Simulation summary

Within r2SCAN meta-GGA, the (011) face of Mo2CoB2 (space group Immm) (top layer MoB, then Co) is found to have a displacement of surface boron atoms away from the middle of the slab of -0.16 Å and a displacement of surface molybdenum atoms away from the middle of the slab of -0.15 Å.

The (100) surface of Y6Mg5Zn (space group Cmmm) (ending in Y6Mg5Zn over Y6Mg5Zn) was studied in r2SCAN meta-GGA, where its displacement of surface zinc atoms away from the middle of the slab equals -0.61 Å.

The (110) face of NaCaIrH6 (space group F-43m) (top layer 2 H, then NaCaIrH2) was studied in r2SCAN meta-GGA, where its displacement of surface hydrogen atoms away from the middle of the slab equals -0.05 Å.

The (10-10) face of YRhSn (space group P-62m) (top layer half a plane of YRhSn, then Sn) was studied in r2SCAN meta-GGA, where its displacement of surface yttrium atoms away from the middle of the slab equals -0.33 Å, its displacement of surface tin atoms away from the middle of the slab equals 0.04 Å and its displacement of surface rhodium atoms away from the middle of the slab equals -0.27 Å.

Within r2SCAN meta-GGA, the (001) face of AlN (space group P4_2/mnm) (top layer AlN, then AlN) is found to have a displacement of surface aluminum atoms away from the middle of the slab of -0.17 Å and a displacement of surface nitrogen atoms away from the middle of the slab of -0.01 Å.

Within r2SCAN meta-GGA, the (103) face of SmMn2Si2 (space group I4/mmm) (top layer Mn, then Si) is found to have a displacement of surface manganese atoms away from the middle of the slab of -0.13 Å.

Within r2SCAN meta-GGA, the (110) face of U2O2Cl5 (space group Cmmm) (top layer Cl, then UO) is found to have a displacement of surface chlorine atoms away from the middle of the slab of 0.25 Å.

Within r2SCAN meta-GGA, the (100) surface of VRh (space group P4/mmm) (ending in half a plane of Rh over V) is found to have a displacement of surface rhodium atoms away from the middle of the slab of -0.18 Å.

The (110) face of BaSnSb2 (space group I4/mcm) (top layer half a plane of Ba, then Sb) was studied in r2SCAN+rVV10, where its displacement of surface barium atoms away from the middle of the slab equals -0.50 Å.

The (100) surface of Ca2SiSe4 (space group Pnma) (ending in Ca over 2 Se) was studied in r2SCAN+rVV10, where its displacement of surface calcium atoms away from the middle of the slab equals -1.44 Å.

The (110) face of α-Zn3V2O8 (top layer O, then half a plane of O and ZnVO) was studied in r2SCAN meta-GGA, where its displacement of surface oxygen atoms away from the middle of the slab equals 0.17 Å.

Within r2SCAN meta-GGA, the (100) surface of Ca4Ru2O9 (space group P21/c) (ending in half a plane of Ca over O and Ca) is found to have a displacement of surface calcium atoms away from the middle of the slab of -0.11 Å.